With HSEsol, we obtain for tetragonal RbNbO3 [P4mm] a unit cell volume of 79.30 Å³, a number of atoms in the cell of 5 and a volume per atom of 15.86 Å³.

With MACE-MPA-0 (machine-learned potential), we obtain for tetragonal ScAlN2 [P4/mmm] a unit cell volume (4 atoms) of 40.95 Å³.

Calculations on FeSi-type OsSi with r2SCAN yield a unit cell volume (Z = 4) of 107.7 Å³.

Calculations on monoclinic BiGa2BO6 [C2/c] with r2SCAN yield a unit cell volume (Z = 4) of 483.2 Å³.

With MACE-MPA-0+D3(BJ) (machine-learned potential), we obtain for monoclinic Rb2ThAu2S4 [C2/m] a unit cell volume (Z = 2) of 460.9 Å³ and a volume per atom of 25.61 Å³.

With SevenNet-l3i5 (machine-learned potential), we obtain for cubic GeSnO3 [Pm-3m] a unit cell volume (5 atoms) of 65.63 Å³.

Calculations on trigonal RhCu [P3m1] with PET-OMAD-S (machine-learned potential) yield a unit cell volume (Z = 2) of 50.52 Å³ and a volume per atom of 12.63 Å³.

Calculations on rhombohedral Sc2LaAlO6 [R3] with PBE yield a unit cell volume (hexagonal axes) of 367.2 Å³, a number of formula units Z of 3 and a volume per atom of 12.24 Å³.

Calculations on CoNi [Pnma] with PBEsol yield a unit cell volume of 83.23 Å³, a number of atoms in the cell of 8 and a volume per atom of 10.40 Å³.

Calculations on monoclinic Y2Ni6AlTl3 [C2/m] with PET-OMat-S (machine-learned potential) yield a unit cell volume (Z = 2) of 416.5 Å³.

Calculations on trigonal Hf5Zr4C [P-3m1] with r2SCAN yield a unit cell volume (10 atoms) of 211.0 Å³ and a volume per atom of 21.10 Å³.

With PBEsol, we obtain for monoclinic Au3Sn2Sb2 [C2/m] a unit cell volume of 333.6 Å³ and a number of formula units Z of 2.